Calculated properties

Q: What does PBEsol give for a (1 0 0) slab of Sr3AsSb (Pmmn) (9.5-Å-thick slab)?
A: The surface energy σ is 0.8 J m-2.

Task: estimate the r2SCAN result for a (1 1 1) slab of full-Heusler Fe2VSi (terminated by a half layer of V, with Fe beneath).
Answer: surface energy σ 2.8 J m-2